Computed values

With r2SCAN meta-GGA, we obtain for monoclinic SrPuGeO5 (C2/c) an energy above hull of 74 meV/atom, a cohesive energy of 5.73 eV/atom, a density of 6.55 g/cm³ and a formation energy with spin-orbit coupling of -2.863 eV/atom. Calculations on monoclinic sodium barium molybdenum nitride NaBaMoN3 (C2/c) with r2SCAN meta-GGA yield an energy above hull of 1 meV/atom, a cohesive energy of 4.63 eV/atom and a density of 5.39 g/cm³. Calculations on triclinic Na2CaP2O7 (P-1) with r2SCAN meta-GGA yield an energy above hull of 1 meV/atom, a cohesive energy of 5.26 eV/atom and a density of 2.74 g/cm³. With r²SCAN+U, we obtain for monoclinic barium manganese oxide BaMn2O4 (P21/m) an energy above hull of 11 meV/atom and a density of 5.29 g/cm³.